r2SCAN+rVV10 predicts that La₆SiP₂Te₃ in #12 has an elastic constant (C46) of -10.1 GPa.
r²SCAN predicts that SrLaPt₂ in #38 has an elastic constant (C44) of 21.8 GPa, an elastic constant (C55) of 34.8 GPa and an elastic constant (C66) of 32.8 GPa.
r²SCAN predicts that Nd(IO₃)₃ in #14 has an elastic constant (C11) of 101 GPa, an elastic constant (C12) of 21.5 GPa, an elastic constant (C13) of 19.1 GPa, an elastic constant (C22) of 51.9 GPa, an elastic constant (C23) of 22.0 GPa and an elastic constant (C33) of 65.0 GPa.
r2SCAN+rVV10 predicts that C₂₄H₂₂Cl₂CoN₆O₂ in #2 has an elastic constant (C44) of 11.1 GPa, an elastic constant (C55) of 10.2 GPa, an elastic constant (C66) of 7.0 GPa, an elastic constant (C14) of -4.5 GPa, an elastic constant (C15) of 1.3 GPa and an elastic constant (C16) of -0.6 GPa.